Simulation summary

When LaNiC in No. 131 is calculated with r2SCAN, the unscreened plasma energy of free electrons is 3.43 eV, the least unscreened plasma energy over polarisations is 1.53 eV, the lowest plasmon is 12.87 eV, the sunlight absorbed by an opaque piece is 51 %, the daylight through a 10 nm film is 32 % and the width of hyperbolic range is 0.21 eV.
When VNi$_4$Ga in No. 12 is calculated with r2SCAN, the unscreened plasma energy of free electrons is 3.39 eV, the least unscreened plasma energy over polarisations is 2.55 eV, the lowest plasmon is 15.38 eV, the sunlight absorbed by an opaque piece is 37 %, the daylight through a 10 nm film is 11 % and the width of hyperbolic range is 0.00 eV.
When In$_3$Al in No. 166 is calculated with r2SCAN, the unscreened plasma energy of free electrons is 9.59 eV, the least unscreened plasma energy over polarisations is 8.69 eV, the lowest plasmon is 11.63 eV, the plasmonic quality −ε1/ε2 at 633 nm is 3.3, the sunlight absorbed by an opaque piece is 8 % and the daylight through a 10 nm film is 13 %.
When Ca$_8$Au$_3$As$_2$ in No. 65 is calculated with r2SCAN, the unscreened plasma energy of free electrons is 2.39 eV, the least unscreened plasma energy over polarisations is 1.39 eV, the lowest plasmon is 10.97 eV, the sunlight absorbed by an opaque piece is 55 %, the daylight through a 10 nm film is 61 % and the width of hyperbolic range is 0.12 eV.
We ran r2SCAN on CaMgAuIn in No. 36 and found that its unscreened plasma energy of free electrons is 4.35 eV, its least unscreened plasma energy over polarisations is 3.60 eV, its lowest plasmon is 10.40 eV, its plasmonic quality −ε1/ε2 at 633 nm is 0.05, its sunlight absorbed by an opaque piece is 38 % and its daylight through a 10 nm film is 22 %.
We ran r2SCAN+rVV10 on La$_6$As$_3$P$_2$Se in No. 12 and found that its unscreened plasma energy of free electrons is 2.85 eV, its least unscreened plasma energy over polarisations is 2.76 eV, its lowest plasmon is 0.87 eV, its width of clear window above plasmon is 0.38 eV, its sunlight absorbed by an opaque piece is 67 % and its daylight through a 10 nm film is 49 %.
When Sr$_2$Au$_3$Ga$_4$Bi in No. 115 is calculated with r2SCAN, the unscreened plasma energy of free electrons is 4.16 eV, the least unscreened plasma energy over polarisations is 2.72 eV, the lowest plasmon is 12.16 eV, the plasmonic quality −ε1/ε2 at 633 nm is 0.41, the sunlight absorbed by an opaque piece is 36 % and the daylight through a 10 nm film is 26 %.
When LaPd$_2$GaSi in No. 129 is calculated with r2SCAN, the unscreened plasma energy of free electrons is 4.76 eV, the least unscreened plasma energy over polarisations is 3.77 eV, the lowest plasmon is 13.77 eV, the plasmonic quality −ε1/ε2 at 633 nm is 0.34, the sunlight absorbed by an opaque piece is 37 % and the daylight through a 10 nm film is 37 %.
We ran r2SCAN on Mg$_2$RhAg$_2$ in No. 65 and found that its unscreened plasma energy of free electrons is 5.90 eV, its least unscreened plasma energy over polarisations is 5.59 eV, its lowest plasmon is 7.44 eV, its plasmonic quality −ε1/ε2 at 633 nm is 0.89, its sunlight absorbed by an opaque piece is 30 % and its daylight through a 10 nm film is 33 %.
We ran r2SCAN on AcAuZn in No. 194 and found that its unscreened plasma energy of free electrons is 4.52 eV, its least unscreened plasma energy over polarisations is 4.29 eV, its lowest plasmon is 11.76 eV, its plasmonic quality −ε1/ε2 at 633 nm is 1.4, its sunlight absorbed by an opaque piece is 30 % and its daylight through a 10 nm film is 41 %.
When Ca4CoSn8 in Pmm2 is calculated with r2SCAN, the unscreened plasma energy of free electrons is 3.56 eV, the least unscreened plasma energy over polarisations is 1.88 eV, the lowest plasmon is 13.07 eV, the plasmonic quality −ε1/ε2 at 633 nm is 0.75, the sunlight absorbed by an opaque piece is 33 % and the daylight through a 10 nm film is 31 %.
We ran r2SCAN on Pd$_5$Cu$_3$ in No. 69 and found that its unscreened plasma energy of free electrons is 4.99 eV, its least unscreened plasma energy over polarisations is 4.17 eV, its plasmonic quality −ε1/ε2 at 633 nm is 0.66, its sunlight absorbed by an opaque piece is 30 %, its daylight through a 10 nm film is 26 % and its width of hyperbolic range is 0.00 eV.
When LaTa$_4$N$_6$ in No. 63 is calculated with r2SCAN, the unscreened plasma energy of free electrons is 2.95 eV, the least unscreened plasma energy over polarisations is 1.28 eV, the lowest plasmon is 15.18 eV, the plasmonic quality −ε1/ε2 at 633 nm is 0.07, the sunlight absorbed by an opaque piece is 48 % and the daylight through a 10 nm film is 30 %.
We ran r2SCAN on Sc$_6$HfIn in No. 123 and found that its unscreened plasma energy of free electrons is 2.19 eV, its least unscreened plasma energy over polarisations is 1.96 eV, its lowest plasmon is 13.52 eV, its plasmonic quality −ε1/ε2 at 633 nm is 0.24, its sunlight absorbed by an opaque piece is 41 % and its daylight through a 10 nm film is 32 %.
When LaTiIr$_2$Al in No. 119 is calculated with r2SCAN, the unscreened plasma energy of free electrons is 3.53 eV, the least unscreened plasma energy over polarisations is 2.78 eV, the lowest plasmon is 13.95 eV, the sunlight absorbed by an opaque piece is 45 %, the daylight through a 10 nm film is 23 % and the width of hyperbolic range is 0.00 eV.
When ZrZn$_2$Al$_5$ in No. 139 is calculated with r2SCAN, the unscreened plasma energy of free electrons is 4.94 eV, the least unscreened plasma energy over polarisations is 4.60 eV, the lowest plasmon is 15.98 eV, the plasmonic quality −ε1/ε2 at 633 nm is 0.40, the sunlight absorbed by an opaque piece is 31 % and the daylight through a 10 nm film is 16 %.
When ScPd$_4$Ga in No. 12 is calculated with r2SCAN, the unscreened plasma energy of free electrons is 4.83 eV, the least unscreened plasma energy over polarisations is 4.62 eV, the plasmonic quality −ε1/ε2 at 633 nm is 0.05, the sunlight absorbed by an opaque piece is 42 %, the daylight through a 10 nm film is 26 % and the width of hyperbolic range is 0.00 eV.
We ran r2SCAN on BaIn$_3$Ga in No. 107 and found that its unscreened plasma energy of free electrons is 3.96 eV, its least unscreened plasma energy over polarisations is 2.70 eV, its lowest plasmon is 10.92 eV, its plasmonic quality −ε1/ε2 at 633 nm is 0.02, its sunlight absorbed by an opaque piece is 37 % and its daylight through a 10 nm film is 15 %.
When Sc$_5$Nb in No. 65 is calculated with r2SCAN, the unscreened plasma energy of free electrons is 2.38 eV, the least unscreened plasma energy over polarisations is 2.08 eV, the lowest plasmon is 14.12 eV, the plasmonic quality −ε1/ε2 at 633 nm is 0.27, the sunlight absorbed by an opaque piece is 41 % and the daylight through a 10 nm film is 30 %.
We ran r2SCAN on NbRhIn in P63/mmc and found that its unscreened plasma energy of free electrons is 4.66 eV, its least unscreened plasma energy over polarisations is 3.61 eV, its lowest plasmon is 13.18 eV, its plasmonic quality −ε1/ε2 at 633 nm is 0.04, its sunlight absorbed by an opaque piece is 38 % and its daylight through a 10 nm film is 17 %.
We ran r2SCAN on CaNi$_2$Zn$_4$ in No. 139 and found that its unscreened plasma energy of free electrons is 4.57 eV, its least unscreened plasma energy over polarisations is 3.67 eV, its lowest plasmon is 12.65 eV, its plasmonic quality −ε1/ε2 at 633 nm is 0.18, its sunlight absorbed by an opaque piece is 39 % and its daylight through a 10 nm film is 35 %.
When Mg$_2$Zr$_2$Rh$_3$ in No. 166 is calculated with r2SCAN, the unscreened plasma energy of free electrons is 4.07 eV, the least unscreened plasma energy over polarisations is 3.21 eV, the lowest plasmon is 13.23 eV, the sunlight absorbed by an opaque piece is 44 %, the daylight through a 10 nm film is 28 % and the width of hyperbolic range is 0.00 eV.
We ran r2SCAN+rVV10 on orthorhombic CuTe and found that its unscreened plasma energy of free electrons is 5.34 eV, its least unscreened plasma energy over polarisations is 1.21 eV, its lowest plasmon is 16.56 eV, its plasmonic quality −ε1/ε2 at 633 nm is 0.51 and its sunlight absorbed by an opaque piece is 48 %.
When Zr$_8$C$_4$N$_3$ in No. 12 is calculated with r2SCAN, the unscreened plasma energy of free electrons is 3.57 eV, the least unscreened plasma energy over polarisations is 3.39 eV, the lowest plasmon is 16.48 eV, the plasmonic quality −ε1/ε2 at 633 nm is 0.01, the sunlight absorbed by an opaque piece is 49 % and the daylight through a 10 nm film is 38 %.
When Zr$_6$Ni$_2$N in No. 12 is calculated with r2SCAN, the unscreened plasma energy of free electrons is 2.85 eV, the least unscreened plasma energy over polarisations is 2.10 eV, the lowest plasmon is 16.56 eV, the plasmonic quality −ε1/ε2 at 633 nm is 0.05, the sunlight absorbed by an opaque piece is 42 % and the daylight through a 10 nm film is 24 %.
We ran r2SCAN on MgPt$_2$Zn$_5$ in No. 71 and found that its unscreened plasma energy of free electrons is 6.13 eV, its least unscreened plasma energy over polarisations is 4.98 eV, its lowest plasmon is 13.11 eV, its plasmonic quality −ε1/ε2 at 633 nm is 0.83, its sunlight absorbed by an opaque piece is 29 % and its daylight through a 10 nm film is 29 %.
When ScAu$_2$Ge in No. 63 is calculated with r2SCAN, the unscreened plasma energy of free electrons is 3.68 eV, the least unscreened plasma energy over polarisations is 2.89 eV, the lowest plasmon is 13.32 eV, the sunlight absorbed by an opaque piece is 45 %, the daylight through a 10 nm film is 19 % and the width of hyperbolic range is 0.09 eV.
When SrYBi in I4/mmm is calculated with r2SCAN+rVV10, the unscreened plasma energy of free electrons is 2.43 eV, the least unscreened plasma energy over polarisations is 1.04 eV, the lowest plasmon is 12.12 eV, the sunlight absorbed by an opaque piece is 65 %, the daylight through a 10 nm film is 43 % and the width of hyperbolic range is 0.27 eV.
When Ni$_3$Au$_2$Sn$_2$ in No. 166 is calculated with r2SCAN, the unscreened plasma energy of free electrons is 5.64 eV, the least unscreened plasma energy over polarisations is 4.72 eV, the lowest plasmon is 13.20 eV, the plasmonic quality −ε1/ε2 at 633 nm is 0.25, the sunlight absorbed by an opaque piece is 38 % and the daylight through a 10 nm film is 34 %.
When Zr$_3$BBi in No. 63 is calculated with r2SCAN, the unscreened plasma energy of free electrons is 3.40 eV, the least unscreened plasma energy over polarisations is 3.02 eV, the lowest plasmon is 16.99 eV, the sunlight absorbed by an opaque piece is 50 %, the daylight through a 10 nm film is 27 % and the width of hyperbolic range is 0.00 eV.
When CoCu in No. 166 is calculated with r2SCAN, the unscreened plasma energy of free electrons is 5.91 eV, the least unscreened plasma energy over polarisations is 4.80 eV, the lowest plasmon is 11.45 eV, the plasmonic quality −ε1/ε2 at 633 nm is 0.75, the sunlight absorbed by an opaque piece is 28 % and the daylight through a 10 nm film is 22 %.
We ran r2SCAN on YbCu$_4$Ga$_8$ in No. 139 and found that its unscreened plasma energy of free electrons is 5.26 eV, its lowest plasmon is 14.74 eV, its plasmonic quality −ε1/ε2 at 633 nm is 0.49, its sunlight absorbed by an opaque piece is 27 %, its daylight through a 10 nm film is 11 % and its width of hyperbolic range is 0.00 eV.